Simulation summary

Hf3Fe2Si3 [Cmcm], (021) surface, no spin by LDA => surface energy 2.5 J/m²
ZnGa$_{2}$SnN$_{4}$(1 0 1) [#111] by r²SCAN => surface energy 2.1 J/m²